Calculated properties

DyAuPd₄ [F-43m, cubic] was studied in r2SCAN, where its cell volume (24 atoms) equals 416.4 Å³ and its volume per atom equals 17.35 Å³.

Al₅As₄Sb [I-4, tetragonal] was studied in vdW-DF2, where its cell volume equals 523.6 Å³, its number of formula units Z equals 2 and its volume per atom equals 26.18 Å³.

Within r2SCAN, Hf₇N₈ [P-1, triclinic] is found to have a cell volume (15 atoms) of 182.4 Å³.

Within mBEEF, Ta₂NbWRu₂ [Cmmm, orthorhombic] is found to have a cell volume of 187.9 Å³ and a number of formula units Z of 2.

CuF₂ [Pna2₁, orthorhombic] was studied in r2SCAN+rVV10, where its cell volume (12 atoms) equals 133.7 Å³ and its volume per atom equals 11.14 Å³.

RbNaO [P4/nmm, tetragonal] was studied in PET-OMat-S (machine-learned potential), where its cell volume (Z = 2) equals 145.9 Å³.

Ca₂PN₃ [Cmce, orthorhombic] was studied in r2SCAN, where its cell volume (Z = 8) equals 603.0 Å³.

Within r2SCAN, Ho₅Ir₃ [P6₃/mcm, hexagonal] is found to have a cell volume of 361.9 Å³ and a number of atoms in the cell of 16.

Within r2SCAN, HfTaGe₂ [P4/mmm, tetragonal] is found to have a cell volume of 74.85 Å³ and a number of formula units Z of 1.

CsO4Cl [P42/nmc] was studied in PBEsol, where its cell volume (Z = 2) equals 236.5 Å³.

Within r2SCAN, FeCoAlSi [F-43m, cubic] is found to have a cell volume of 170.9 Å³ and a number of formula units Z of 4.

ZnSeO₃ [P2₁/c, monoclinic] was studied in r2SCAN, where its cell volume equals 269.2 Å³ and its number of atoms in the cell equals 20.